First-principles data

When KAmPO₄ (Pnma) is calculated with r2SCAN, the volume per atom is 14.2 Å³/atom.